DFT results

r2SCAN meta-GGA run on wolframite-type GaTaO4 (space group #13) finished: explicit (electron-phonon) part of the temperature derivative of the energy gap at 300 K = -0.68 meV/K, constant-volume zero-point band-gap renormalisation = -514 meV, phonon-induced band gap shift at 300 K (fixed lattice, including zero-point motion) = -619 meV
r2SCAN meta-GGA run on ZrGeSb (space group #129) finished: Ge quadrupolar coupling magnitude = 81.9 MHz, highest-frequency Ge NQR line = 13.6 MHz, Sb-site Vzz = 6.86 ×10²¹ V/m², antimony electric field gradient (EFG) asymmetry parameter = 0.00, Sb quadrupolar coupling magnitude = 90.0 MHz, highest-frequency Sb NQR line = 27.0 MHz
r2SCAN meta-GGA run on Na2LaPuS4 (space group P2/m) finished: net magnetic moment μ = 0.62 μB/atom
r²SCAN+rVV10 run on Mg3ZnO4 (space group P63/mmc) finished: calculated band gap = 2.69 eV
HSE06 hybrid DFT run on TiTa3NbC4 (space group #8) (remark: doubtful: it includes the strain energy of another functional's geometry) finished: alloy formation enthalpy from the I4/m parent compounds TiNb4C4 and TiTa4C4 = -1.976 meV per atom
r2SCAN meta-GGA run on MgIr2(0001) surface (space group #194), terminated by a half-occupied layer of Ir, with Mg beneath finished: vacuum work function = 3.45 eV
r2SCAN meta-GGA run on Na2Nb4O11 (space group #9) finished: n-type DOS effective mass = 2.1 m₀, conduction-band effective DOS at 300 K = 7.9e+19 per cm³, gap to the next-higher conduction band = 0.10 eV, effective mass of a hole (m*h) = 4.0 m₀, valence-band density-of-states effective mass = 4.7 m₀, effective DOS Nv (T = 300 K) = 2.6e+20 per cm³
r2SCAN meta-GGA run on La2ZrPd9 (space group #123) finished: bulk resistivity at room temperature = 10.0 uOhm cm
r2SCAN meta-GGA run on YNbNi2Sn2 (space group #31) finished: Y-site Vzz = -1.98 ×10²¹ V/m², yttrium electric field gradient (EFG) asymmetry parameter = 0.99, Nb-site Vzz = -2.51 ×10²¹ V/m², niobium electric field gradient (EFG) asymmetry parameter = 0.91, Nb quadrupolar coupling magnitude = 19.4 MHz, highest-frequency Nb NQR line = 3.00 MHz
r²SCAN+U run on BaFe3(CO3)4 (space group #146) (remark: has imaginary modes; without LO-TO splitting) finished: highest optical phonon frequency at Γ = 1511 cm^-1
r²SCAN+rVV10 run on C13H17NO2Se (space group #2) finished: E(VB) − E(VB−1) = 0.02 eV
r²SCAN+rVV10 shifted to the HSE06 gap run on KNa2Tl3Br6 (space group C2/m) finished: real part of the refractive index at 589 nm with the electric field 50° off the a axis = 1.99, real part of the refractive index for E ∥ b at 589 nm = 1.99, principal refractive index at 589 nm (axis inclined 34° to c) = 2.05
HSE06 hybrid DFT run on zircon-type HfSiO4, O-site N adjacent to Si-site P (remark: N_O–P_Si(+6) may not be converged; the host may rearrange around N_O–P_Si(+6); N_O(+5) may not be converged; the host may rearrange around N_O(+5)) finished: binding energy of the complex (N_O⁵⁺ + P_Si⁺ ⇌ (N_O-P_Si)⁶⁺, energy released on pairing) = -1.40 eV
r²SCAN+D3(BJ)-ATM run on Ta2MoWSi2C6 (space group #8), +2.4% biaxial strain in the (001) plane finished: atomic volume = 12.6 Å³/atom
r2SCAN meta-GGA run on Hf3NbAl2C2 (space group P3m1) (remark: metallic, and in good metals electrons carry most of the heat) finished: electronic part of the thermal conductivity at 300 K derived from the electrical resistivity via the W–F law = 28 W/(m·K), bulk/shear modulus ratio = 1.33, speed of sound (longitudinal) = 5.80 km/s, shear wave velocity = 3.56 km/s, average speed of sound = 3.93 km/s, Debye temperature = 464 K, amorphous limit of the lattice thermal conductivity = 1.1 W/(m·K)
r2SCAN meta-GGA run on Ba2In4GaSn3 (space group #115) finished: plasma frequency ωp = 4.63 eV, rms band velocity at the Fermi level = 9.60 ×10⁵ m/s, ρ0 × λ = 23.8 ×10⁻¹⁶ Ω m², ħω_p,min = 1.22 eV, ωp,max = 5.60 eV, ρ × λ (best axis) = 16.6 ×10⁻¹⁶ Ω m²
r2SCAN meta-GGA run on LuMnGe2 (space group Cmmm) finished: g(EF) = 0.34 per eV per atom
r2SCAN meta-GGA run on Ca2Ir3Zn (space group #166) finished: average QTAIM charge of Ca = 1.35 e, average QTAIM charge of Ir = -0.97 e, average QTAIM charge of Zn = 0.21 e
SevenNet-l3i5 (machine-learned potential) run on CaPd3Si2 (space group #191) (remark: without LO-TO splitting) finished: highest optical phonon frequency at Γ = 356 cm^-1
DFT (PBEsol) run on NaClF (space group #139) finished: static εr = 7.5
r²SCAN+rVV10 run on film of BeTe(110) (F-43m) on AlInN2(100) (Pmc21) [wurtzite (11-20)] finished: work of separation W_sep = 1.38 J m-2, minimum atom–atom distance between film and substrate = 1.53 Å, interface dipole = 0.63 eV
rVV10 run on B20 RuSi, +1.5% uniaxial strain along [001] finished: lowest Γ-point phonon frequency excluding acoustic modes (imaginary reported as negative) = 154.5 cm^-1
rVV10 run on MoVSeTe3 (space group C2/m), sheet, 1 layer finished: calculated band gap = 0.00 eV
r2SCAN meta-GGA run on Y5Rh4Zn (space group P4/mmm) finished: plasma frequency ωp = 3.79 eV, rms band velocity at the Fermi level = 4.85 ×10⁵ m/s, ρ0 × λ = 18.4 ×10⁻¹⁶ Ω m², ħω_p,min = 3.14 eV, ωp,max = 4.07 eV, ρ × λ (best axis) = 15.3 ×10⁻¹⁶ Ω m²